Computed values

Calculations on LaIrSb [Pnma] with DFT (r2SCAN) yield a density of states at the Fermi level of 0.57 per eV per atom.

With r2SCAN+rVV10, we obtain for Cu2MgAlTe4 [I-42m] a density of states at the Fermi level of 0.62 per eV per atom.

Calculations on OsCoGdSi2 [I-4m2] with DFT (r2SCAN) yield a density of states at the Fermi level of 0.37 per eV per atom.

Calculations on Ag3PtLa4 [P4/mmm] with DFT (r2SCAN) yield a density of states at the Fermi level of 0.86 per eV per atom.

Calculations on FeMnCuTe4 [P4_122] with DFT (r2SCAN) yield a density of states at the Fermi level of 0.45 per eV per atom.

Calculations on LaAsSe [Pnma] with r2SCAN+rVV10 yield a density of states at the Fermi level of 0.004 per eV per atom.

Calculations on Mn2FeGeN [P4/mmm] with DFT (r2SCAN) yield a density of states at the Fermi level of 0.34 per eV per atom.

With DFT (r2SCAN), we obtain for In3Ir2Ca3 [Pnma] a density of states at the Fermi level of 0.50 per eV per atom.

Calculations on Sc7Sb [Fm-3m] with DFT (r2SCAN) yield a density of states at the Fermi level of 0.97 per eV per atom.

Calculations on Rb2SnSb [Pbcm] with r2SCAN+rVV10 yield a density of states at the Fermi level of 0.12 per eV per atom.

Calculations on AuAlSn [P4/nmm] with DFT (r2SCAN) yield a density of states at the Fermi level of 0.33 per eV per atom.

Calculations on PtNi5Fe4 [C2/m] with DFT (r2SCAN) yield a density of states at the Fermi level of 0.60 per eV per atom.

With DFT (r2SCAN), we obtain for MnVSb [F-43m] a density of states at the Fermi level of 0.43 per eV per atom.

With DFT (r2SCAN), we obtain for CoInSn [F-43m] a density of states at the Fermi level of 0.66 per eV per atom.

With DFT (r2SCAN), we obtain for SnGaAu4 [C2/m] a density of states at the Fermi level of 0.29 per eV per atom.

Calculations on Pd8AuBi2 [C2/m] with DFT (r2SCAN) yield a density of states at the Fermi level of 0.42 per eV per atom.

With DFT (r2SCAN), we obtain for Ti3Nb2C4 [C2/m] a density of states at the Fermi level of 0.31 per eV per atom.

Calculations on ZnCo2ScGe2 [P-3m1] with DFT (r2SCAN) yield a density of states at the Fermi level of 0.54 per eV per atom.

With DFT (r2SCAN), we obtain for Rh2Y7Se2 [Imm2] a density of states at the Fermi level of 0.57 per eV per atom.

Calculations on In4ScY3 [P4/mmm] with DFT (r2SCAN) yield a density of states at the Fermi level of 0.51 per eV per atom.

With r2SCAN+rVV10, we obtain for NiAuTe2 [R-3m] a density of states at the Fermi level of 0.25 per eV per atom.

With DFT (r2SCAN), we obtain for LaYRu2Ga2 [P-3m1] a density of states at the Fermi level of 0.61 per eV per atom.

With DFT (r2SCAN), we obtain for NbGaGe [Cmcm] a density of states at the Fermi level of 0.24 per eV per atom.

With DFT (r2SCAN), we obtain for Zn16CuLa2 [R3m] a density of states at the Fermi level of 0.31 per eV per atom.

Calculations on Ru2NbGe [I4/mmm] with DFT (r2SCAN) yield a density of states at the Fermi level of 0.41 per eV per atom.

With DFT (r2SCAN), we obtain for Mn2CuS4 [Fd-3m] a density of states at the Fermi level of 0.37 per eV per atom.

Calculations on AlRhRuSc [Pmmm] with DFT (r2SCAN) yield a density of states at the Fermi level of 0.38 per eV per atom.

With DFT (r2SCAN), we obtain for In3Pt12Ni [P4/mmm] a density of states at the Fermi level of 0.83 per eV per atom.

Calculations on BiSnBa [Immm] with r2SCAN+rVV10 yield a density of states at the Fermi level of 0.40 per eV per atom.

With DFT (r2SCAN), we obtain for BaNiSi3 [I4mm] a density of states at the Fermi level of 0.36 per eV per atom.

With DFT (r2SCAN), we obtain for Rh3Sr2Sb4 [Fmmm] a density of states at the Fermi level of 0.42 per eV per atom.

With DFT (r2SCAN), we obtain for ordered HfTa0.5Nb0.5C2 [P2/m] a density of states at the Fermi level of 0.30 per eV per atom.